Simulation summary

K4Ce3BiSe8 in R-3m by r2SCAN+rVV10 -> cell volume (hexagonal axes, 48 atoms) 1480 Å³, volume per atom 30.84 Å³